Computed values

Compound & Space group & System & Method & Result \\
\hline
MgPt₉Sc₂ & P4/mmm & - & DFT (r2SCAN) & energy above the convex hull 2 meV per atom; cohesive energy Ec 6.03 eV/atom; D(EF) 0.78 per eV per atom; bare electronic specific heat coefficient γ 22.2 mJ/(mol K²); mass density 16.65 g/cc; energy of formation including the spin-orbit interaction -0.924 eV/atom \\
Sr3Rh7Cu2 & R-3m & at 2.5 GPa & PBEsol+DMFT & Sommerfeld constant 35.76 mJ/(mol K²) \\
blue gold (AuIn₂) & - & - & DFT (PBEsol) & directionally averaged linear coefficient of thermal expansion (CTE) at 300 K 18.33 ppm/K; Grüneisen γ(300 K) 2.144; heat capacity at constant pressure (300 K) 76.74 J/(mol K); S(298.15 K) 140.19 J/(mol K) \\
CuGa₂PdSc₄ & R-3m & - & DFT (r2SCAN) & energy above the convex hull 18 meV per atom; cohesive energy Ec 4.36 eV/atom; D(EF) 0.49 per eV per atom; bare electronic specific heat coefficient γ 9.20 mJ/(mol K²); mass density 5.60 g/cc \\